Calculated properties

Crystal; Theory; Remark; Dens. [g/cm^3]
Co₈₁B₁₀P₉ glass (at.%); r²SCAN; a learned potential made the glass; 8.27